| Formula | Symmetry | Theory | Result |
|---|---|---|---|
| tetragonal Sr$_{2}$FeScAsO$_{3}$ | P4/nmm | DFT (r2SCAN) | shear modulus 54.0 GPa; elastic modulus 135 GPa; Poisson's ratio 0.25; ρ 5.06 g/cm³; bulk modulus −V(∂P/∂V) 88.7 GPa; universal anisotropic index 0.23 |
| orthorhombic Pd$_{5}$Zn$_{2}$Si | Pbam | DFT (r2SCAN) | shear modulus 57.0 GPa; elastic modulus 154 GPa; Poisson's ratio 0.35; ρ 10.2 g/cm³; bulk modulus −V(∂P/∂V) 167 GPa; universal anisotropic index 0.51 |
| tetragonal LaZn$_{2}$Al$_{2}$ | I4/mmm | DFT (r2SCAN) | shear modulus 54.5 GPa; elastic modulus 134 GPa; Poisson's ratio 0.22; ρ 5.44 g/cm³; bulk modulus −V(∂P/∂V) 81.0 GPa; universal anisotropic index 0.59 |
| orthorhombic Mo$_{5}$O$_{12}$ | Pbcn | r²SCAN+U | shear modulus 25 GPa; elastic modulus 63 GPa |